At the MACE-MPA-0 (machine-learned potential) level, ClO4PSb4 (#12) shows a conventional cell volume (20 atoms) of 379.9 Å³ and a volume per atom of 19.00 Å³. At the HSEsol level, Ag2Cd2Pt (#8) shows a conventional cell volume of 172.5 Å³, a number of atoms in the cell of 10 and a volume per atom of 17.25 Å³.